Simulation summary

NdGa2 (P6/mmm), (10-11) facet, outermost layer Ga, subsurface Nd | r2SCAN | mean in-plane tensile surface stress: 0.8 N/m
WSb2O6 (P-1), (001) surface, ending in 4 O over 4 Sb | r2SCAN | mean in-plane tensile surface stress: -0.1 N/m
BaPt2P (I41/amd), (101) surface, ending in half a plane of Pt over Ba | r2SCAN+rVV10 | mean in-plane tensile surface stress: 0.0 N/m
ZrRhP (Pnma), (001) facet, outermost layer Rh, subsurface P | r2SCAN | mean in-plane tensile surface stress: 1.9 N/m
Y6Ge2Te3S (C2/m), (100) facet, outermost layer Y, subsurface GeTe | r2SCAN+rVV10 | mean in-plane tensile surface stress: 1.1 N/m
Fe3Ir8 (C2/m), (31-2) facet, outermost layer Fe3Ir8, subsurface Fe3Ir8 | r2SCAN | mean in-plane tensile surface stress: 3.4 N/m
Ti3Ni4 (R-3), (10-11) facet, outermost layer half a layer of Ni, subsurface Ni and Ti | r2SCAN | mean in-plane tensile surface stress: 2.2 N/m
Nb3P (P4_2/n), (110) facet, outermost layer Nb, subsurface Nb and Nb | r2SCAN | mean in-plane tensile surface stress: 1.3 N/m
Ag3Sn (I4/mmm), (112) surface, ending in Ag3Sn over Ag3Sn | r2SCAN | mean in-plane tensile surface stress: 2.3 N/m
ScPdZn (Cmcm), (010) facet, outermost layer half a layer of Zn, subsurface Pd | r2SCAN | mean in-plane tensile surface stress: 0.7 N/m
K4GeO4 (P-1), (101) facet, outermost layer K, subsurface K and 2 O | r2SCAN | mean in-plane tensile surface stress: 0.0 N/m
FeNiAl2 (P4/mmm), (110) facet, outermost layer half a layer of FeNi, subsurface 2 Al | r2SCAN | mean in-plane tensile surface stress: 1.6 N/m
SrMg11Ag (C2/m), (001) facet, outermost layer half a layer of SrMg2, subsurface 2 Mg | r2SCAN | mean in-plane tensile surface stress: 0.4 N/m
CuNiCr2O8 (C2/m), (112) facet, outermost layer O, subsurface 2 O, O and Cr | r2SCAN+U | mean in-plane tensile surface stress: 1.0 N/m
SrTiO3 (P2_1/m), (11-1) facet, outermost layer O, subsurface 2 O | r2SCAN | mean in-plane tensile surface stress: 0.9 N/m
TiNbN2 (P4/mmm), (110) facet, outermost layer TiNbN2, subsurface TiNbN2 | r2SCAN | mean in-plane tensile surface stress: 5.1 N/m